At the Boltzmann equation in r²SCAN+rVV10 level, tetragonal AgIn₂PSe₂ (I4̄m2) shows an off-diagonal share of the lattice thermal conductivity at room temperature from r2SCAN Boltzmann transport of 8.41 %, a max-to-min anisotropy ratio of the phonon thermal conductivity at room temperature from r²SCAN BTE calculations of 2.71, a lowest principal lattice thermal conductivity at room temperature from the phonon Boltzmann equation with r2SCAN force constants of 0.57 W/(m K), a mean fractional phonon linewidth at room temperature from r²SCAN Boltzmann transport calculations of 4.87 % and a lattice thermal conductivity (κ_xx + κ_yy + κ_zz)/3 at room temperature (r2SCAN, BTE) of 1.21 W/(m K).